Simulation summary

In2Se3 (space group No. 9), Mg substitutional on In (Mg_In), on the 4a site, fractional coordinates 0, 0.08, 0 by DD-RSH-CAM => transition level above valence band (0/-1) 0.42 eV, transition level below conduction band (0/-1) 1.40 eV
TiCa4N4 (space group No. 2), Al substitutional on Ti (Al_Ti) by HSE => transition level above valence band (0/-1) 0.62 eV, transition level below conduction band (0/-1) 1.86 eV
wurtzite AlAs (space group P63mc), C on As's site by HSE => transition level above valence band (0/-1) 0.09 eV, transition level below conduction band (0/-1) 2.30 eV
alpha-TeO2 (space group No. 92), Sn substitutional on Te (Sn_Te) by HSE (remark: further charges may be stable) => transition level above valence band (0/-1) 2.34 eV, transition level below conduction band (0/-1) 1.82 eV, transition level above valence band (-1/-2) 2.35 eV, transition level below conduction band (-1/-2) 1.81 eV
perovskite HfCaS3, Nb substitutional on Hf (Nb_Hf) by HSE => transition level above valence band (+1/0) 1.25 eV, transition level below conduction band (+1/0) 1.09 eV, transition level above valence band (0/-1) 1.73 eV, transition level below conduction band (0/-1) 0.61 eV, transition level above valence band (-1/-2) 2.26 eV, transition level below conduction band (-1/-2) 0.08 eV
Cd2MgSe2S (space group No. 36), Pm substitutional on Cd (Pm_Cd) by r2SCAN+rVV10 with HSE06 band edges (remark: 4f levels left out) => transition level above valence band (+1/0) 2.43 eV, transition level below conduction band (+1/0) 0.04 eV
polar orthorhombic HfO2 (space group No. 29), Be substitutional on Hf (Be_Hf) by HSE => transition level above valence band (0/-2) 1.55 eV, transition level below conduction band (0/-2) 4.53 eV
apatite-type V3Sr5O12F, F-site vacancy (v_F) by HSE => transition level above valence band (+1/0) 4.82 eV, transition level below conduction band (+1/0) 0.85 eV
C10H14Cu2I2N4Se2 (space group No. 14), I-site vacancy (V_I) by HSE => transition level above valence band (+1/0) 2.15 eV, transition level below conduction band (+1/0) 1.40 eV, transition level above valence band (0/-1) 2.68 eV, transition level below conduction band (0/-1) 0.87 eV
ordered Ba0.25Sr0.75O (space group No. 65), vanadium substitutional on Sr, site 2b, x/a = 0.5, y/b = 0, z/c = 0 by r2SCAN with HSE06 band edges => transition level above valence band (+3/+2) 1.91 eV, transition level below conduction band (+3/+2) 2.26 eV, transition level above valence band (+2/+1) 2.84 eV, transition level above valence band (+1/0) 3.26 eV
ordered Mg0.25Hg0.25Zn0.5S (space group No. 121), Fe substitutional on Mg (Fe_Mg) by r2SCAN with HSE06 band edges => transition level above valence band (+1/0) 1.23 eV, transition level below conduction band (+1/0) 1.45 eV
Sr2GeO4 (space group Pna21), O vacancy, site 4a at 0.25 0.51 0.36 by r2SCAN with HSE06 band edges (remark: further charges may be stable) => transition level above valence band (+2/0) 2.92 eV, transition level below conduction band (+2/0) 2.55 eV
WO8P2 (space group No. 12), Nb substitutional on W (Nb_W) by HSE (remark: further charges may be stable) => transition level above valence band (+1/0) 0.66 eV, transition level below conduction band (+1/0) 2.94 eV, transition level above valence band (0/-1) 1.04 eV, transition level below conduction band (0/-1) 2.56 eV
InMg2SbN4 (space group No. 31), In-site vacancy (V_In) by r2SCAN with HSE06 band edges => transition level above valence band (+3/+2) 0.29 eV, transition level below conduction band (+3/+2) 1.95 eV, transition level above valence band (+2/+1) 0.78 eV, transition level below conduction band (+2/+1) 1.46 eV
lutetium aluminum garnet (Al5Lu3O12), H interstitial (H_i) by r2SCAN with HSE06 band edges => transition level above valence band (+1/-1) 4.39 eV, transition level below conduction band (+1/-1) 2.25 eV
Zn2SnSiN4 (space group Pmn21), Ni on Sn's site by r2SCAN with HSE06 band edges (remark: further charges may be stable) => transition level above valence band (+1/0) 0.47 eV, transition level below conduction band (+1/0) 2.08 eV, transition level above valence band (0/-1) 1.14 eV, transition level below conduction band (0/-1) 1.41 eV, transition level above valence band (-1/-2) 2.35 eV, transition level below conduction band (-1/-2) 0.20 eV